First-principles data

CoPPt (Pmn21), elements: metals by DFT-r2SCAN => minimum swap energy ΔE_swap over pairs of unlike atoms 1.05 eV
CdZn2Te3 (Imm2), elements: metals by DFT-r2SCAN => minimum swap energy ΔE_swap over pairs of unlike atoms 0.06 eV
Sb2Zr5 (Ibam), elements: metals by DFT-r2SCAN => minimum swap energy ΔE_swap over pairs of unlike atoms 1.65 eV
jimboite (B2Mn3O6) by r²SCAN+U => minimum swap energy ΔE_swap over pairs of unlike atoms 3.50 eV